tetragonal TaAgZn2 in P4/mmm / r2SCAN / density of states at the Fermi level 0.32 per eV per atom
rhombohedral ScHf3Mo8 in R3m / r2SCAN / density of states at the Fermi level 0.54 per eV per atom
Mn6GaGe in P-6m2 / r2SCAN / density of states at the Fermi level 0.63 per eV per atom
tetragonal Hf2FeCoPt2Al2 in P-4m2 / r2SCAN / density of states at the Fermi level 0.30 per eV per atom